DFT results

* rhombohedral HfInBi$_2$ (space group #166): r²SCAN+rVV10 energy above hull 145 meV/atom, cohesive energy 3.65 eV/atom, states at Fermi level 0.35 per eV per atom, unenhanced Sommerfeld coefficient 3.28 mJ/(mol K²), density 10.46 g/cm³, formation energy with spin-orbit coupling -0.029 eV/atom
* rhombohedral Sr$_3$Pt$_7$B$_2$ (space group #166): r2SCAN energy above hull 0.0 meV/atom, cohesive energy 5.65 eV/atom, states at Fermi level 0.18 per eV per atom, unenhanced Sommerfeld coefficient 5.0 mJ/(mol K²), density 13.11 g/cm³, formation energy with spin-orbit coupling -0.825 eV/atom
* tetragonal Ba$_2$MgPt$_4$Sb$_3$ (space group #115): r2SCAN energy above hull 37 meV/atom, cohesive energy 4.54 eV/atom, states at Fermi level 0.44 per eV per atom, unenhanced Sommerfeld coefficient 10.4 mJ/(mol K²), density 10.08 g/cm³, formation energy with spin-orbit coupling -0.888 eV/atom
* trigonal Cs$_3$CaNp$_2$O$_9$ (space group #164): r2SCAN energy above hull 92 meV/atom, cohesive energy 5.24 eV/atom, states at Fermi level 0.74 per eV per atom, unenhanced Sommerfeld coefficient 26.4 mJ/(mol K²), density 6.87 g/cm³, formation energy with spin-orbit coupling -2.723 eV/atom
* MnPt2Cu (space group I4/mmm): r2SCAN energy above hull 0.0 meV/atom, cohesive energy 5.11 eV/atom, states at Fermi level 0.38 per eV per atom, unenhanced Sommerfeld coefficient 3.60 mJ/(mol K²), density 15 g/cm³, formation energy with spin-orbit coupling -0.468 eV/atom
* NiAs-type IrSn (space group P63/mmc): r2SCAN energy above hull 0.0 meV/atom, cohesive energy 5.45 eV/atom, states at Fermi level 0.37 per eV per atom, unenhanced Sommerfeld coefficient 1.74 mJ/(mol K²), density 13.3 g/cm³, formation energy with spin-orbit coupling -0.228 eV/atom
* orthorhombic Ca$_2$AgIn$_5$ (space group #63): r2SCAN energy above hull 94 meV/atom, cohesive energy 2.75 eV/atom, states at Fermi level 0.36 per eV per atom, unenhanced Sommerfeld coefficient 6.72 mJ/(mol K²), density 5.96 g/cm³
* cubic K$_3$Zn$_4$F$_{12}$ (space group #229): r2SCAN energy above hull 2 meV/atom, cohesive energy 3.66 eV/atom, states at Fermi level 0.31 per eV per atom, unenhanced Sommerfeld coefficient 13.9 mJ/(mol K²), density 3.97 g/cm³
* tetragonal MgMnPt$_2$ (space group #139): r2SCAN energy above hull 27 meV/atom, cohesive energy 4.88 eV/atom, states at Fermi level 0.19 per eV per atom, unenhanced Sommerfeld coefficient 1.76 mJ/(mol K²), density 12.87 g/cm³, formation energy with spin-orbit coupling -0.778 eV/atom
* monoclinic V$_2$Mo$_2$Al (space group #12): r2SCAN energy above hull 85 meV/atom, cohesive energy 5.00 eV/atom, states at Fermi level 0.95 per eV per atom, unenhanced Sommerfeld coefficient 11.15 mJ/(mol K²), density 7.33 g/cm³
* tetragonal NaCdZn$_2$F$_8$ (space group #82): r2SCAN energy above hull 72 meV/atom, cohesive energy 3.37 eV/atom, states at Fermi level 0.71 per eV per atom, unenhanced Sommerfeld coefficient 20.3 mJ/(mol K²), density 4.69 g/cm³
* tetragonal HfZnGe (space group #129): r2SCAN energy above hull 53 meV/atom, cohesive energy 4.31 eV/atom, states at Fermi level 0.40 per eV per atom, unenhanced Sommerfeld coefficient 2.82 mJ/(mol K²), density 10.43 g/cm³, formation energy with spin-orbit coupling -0.411 eV/atom